DFT results

At the DFT-r2SCAN level, PdF4 [Fdd2] (remark: signs depend on the cell's orientation) shows a piezoelectric stress coefficient (e15) of -0.12 C/m², a piezoelectric stress coefficient (e24) of -0.12 C/m², a piezoelectric stress coefficient (e31) of -0.28 C/m², a piezoelectric stress coefficient (e32) of -0.28 C/m² and a piezoelectric stress coefficient (e33) of -0.29 C/m².
At the r2SCAN+U and HSE06 level, Ba1 Fe1 O10 Si4 [P21212] (remark: signs depend on the cell's orientation) shows a piezoelectric stress coefficient (e14) of 0.18 C/m², a piezoelectric stress coefficient (e25) of 0.01 C/m² and a piezoelectric stress coefficient (e36) of -0.03 C/m².
According to r2SCAN+U and HSE06, Al1 O3 Ti1 [P1] (remark: signs depend on the cell's orientation) has a piezoelectric stress coefficient (e11) of -0.70 C/m², a piezoelectric stress coefficient (e12) of -0.27 C/m², a piezoelectric stress coefficient (e13) of -0.03 C/m², a piezoelectric stress coefficient (e14) of -0.39 C/m², a piezoelectric stress coefficient (e15) of -0.17 C/m² and a piezoelectric stress coefficient (e16) of 0.08 C/m².
At the DFT-r2SCAN level, Cd1 S1 Se4 Zn4 [Imm2] (remark: signs depend on the cell's orientation) shows a piezoelectric stress coefficient (e15) of -0.07 C/m², a piezoelectric stress coefficient (e24) of 0.09 C/m², a piezoelectric stress coefficient (e31) of -0.06 C/m², a piezoelectric stress coefficient (e32) of 0.08 C/m² and a piezoelectric stress coefficient (e33) of 0.00 C/m².
At the r2SCAN+U and HSE06 level, Mg1 Mn1 O5 P1 [Cc] (remark: signs depend on the cell's orientation) shows a piezoelectric stress coefficient (e31) of -0.45 C/m², a piezoelectric stress coefficient (e32) of -0.06 C/m², a piezoelectric stress coefficient (e33) of -0.85 C/m² and a piezoelectric stress coefficient (e35) of 0.34 C/m².
At the DFT-r2SCAN level, Cl1 O8 P1 Pr4 [Pmn21] (remark: signs depend on the cell's orientation) shows a piezoelectric stress coefficient (e15) of 0.96 C/m², a piezoelectric stress coefficient (e24) of -0.06 C/m², a piezoelectric stress coefficient (e31) of -0.07 C/m², a piezoelectric stress coefficient (e32) of -0.06 C/m² and a piezoelectric stress coefficient (e33) of 0.01 C/m².
At the r2SCAN and HSE06 level, Gd11 O24 Y5 [C2] (remark: signs depend on the cell's orientation) shows a piezoelectric stress coefficient (e14) of 0.00 C/m², a piezoelectric stress coefficient (e16) of 0.01 C/m², a piezoelectric stress coefficient (e21) of 0.01 C/m², a piezoelectric stress coefficient (e22) of 0.02 C/m², a piezoelectric stress coefficient (e23) of 0.02 C/m² and a piezoelectric stress coefficient (e25) of 0.00 C/m².
According to DFT-r2SCAN, Ca3 Ga4 O9 [Cmm2] (remark: signs depend on the cell's orientation) has a piezoelectric stress coefficient (e15) of -0.10 C/m², a piezoelectric stress coefficient (e24) of -0.33 C/m², a piezoelectric stress coefficient (e31) of -0.27 C/m², a piezoelectric stress coefficient (e32) of -0.18 C/m² and a piezoelectric stress coefficient (e33) of -0.01 C/m².